Formula & Space group & System & Functional & Remark & Result \\
\hline
B-Nb2O5 & C2/c & neutral vacant oxygen site, Wyckoff position 8f (0.11, 0.45, 0.97), in the O-rich limit & r²SCAN & - & defect formation energy (no ionic relaxation) 6.09 eV \\
Pr2NiGa12 & P4/nbm & neutral Ga vacancy, site 4g at 0.25 0.25 0.34, Ga-rich & r²SCAN & - & defect formation energy (no ionic relaxation) 1.52 eV; change in the non-4f part of the net moment 0.0 μ_B \\
Hf7 O16 Zr1 & P1 & neutral vacant oxygen site, under O-rich growth conditions, 1a site at x = 0.68, y = 0.43, z = 0.3 & r²SCAN & - & defect formation energy (no ionic relaxation) 6.60 eV; net magnetic moment change Δμ 0.0 μ_B \\
Sb1 Sr2 & I4/mmm & neutral vacant strontium site, Wyckoff position 4c at (0, 0.5, 0), Sr-rich limit & r2SCAN+rVV10 & - & defect formation energy (no ionic relaxation) 1.23 eV \\
Ta4NbC4 & I4/m & neutral C vacancy, C-rich & r²SCAN & - & defect formation energy (no ionic relaxation) 1.74 eV; net magnetic moment change Δμ 0.0 μ_B \\
Al3 Fe2 Si1 & Fd-3m & neutral vacant iron site, Fe-rich regime & r²SCAN & - & defect formation energy (no ionic relaxation) 1.20 eV; net magnetic moment change Δμ 2.7 μ_B \\
As1 Rh1 Ti1 & Pnma & neutral vacant rhodium site, Rh-rich regime & r²SCAN & - & defect formation energy (no ionic relaxation) 1.55 eV; net magnetic moment change Δμ 0.0 μ_B \\
Ge1 Mn1 Ti1 & P-62m & neutral vacant titanium site, Ti-rich regime & r²SCAN & - & defect formation energy (no ionic relaxation) 3.34 eV; net magnetic moment change Δμ 0.8 μ_B \\
Al4 O7 Sr1 & C2/c & neutral vacant aluminum site, Wyckoff position 8f (0.12, 0.44, 0.77), in the Al-rich limit & r²SCAN & - & defect formation energy (no ionic relaxation) 14.05 eV; net magnetic moment change Δμ 1 μ_B \\
Bi1 Sb3 Te6 & R-3m & neutral vacant antimony site, Sb-rich regime & r2SCAN+rVV10 & - & defect formation energy (no ionic relaxation) 1.28 eV \\
Ag1 Ca2 Cu2 & C2/c & neutral vacant silver site, Ag-rich regime & r²SCAN & ends as Cu on Ag's site beside a vacancy of Cu & defect formation energy (no ionic relaxation) 1.51 eV; net magnetic moment change Δμ 0.0 μ_B \\
CrB-type TaB & - & neutral vacant boron site, B-rich regime & r²SCAN & - & defect formation energy (no ionic relaxation) 2.82 eV; net magnetic moment change Δμ 0.0 μ_B \\
CaCu2O3 & Cmmm & neutral Ca vacancy, Ca-rich & r²SCAN & - & defect formation energy (no ionic relaxation) 8.60 eV; net magnetic moment change Δμ 0.0 μ_B \\
Al18 Mg3 Mo2 & Fd-3m & neutral vacant aluminum site, Wyckoff position 48f (0.48, 0.12, 0.12), in the Al-rich limit & r²SCAN & - & defect formation energy (no ionic relaxation) 1.16 eV; net magnetic moment change Δμ 0.0 μ_B \\
C20H24CuN18O8 & P-1 & neutral vacant carbon site, 2i site at (0.42, 0.74, 0.35), C-rich conditions & r2SCAN+rVV10 & - & defect formation energy (no ionic relaxation) 8.71 eV; net magnetic moment change Δμ 0.0 μ_B \\
SrRuO3 & Pnma & neutral O vacancy, site 8d at 0.22 0.53 0.72, O-rich & r²SCAN & - & defect formation energy (no ionic relaxation) 4.26 eV; net magnetic moment change Δμ 0.0 μ_B \\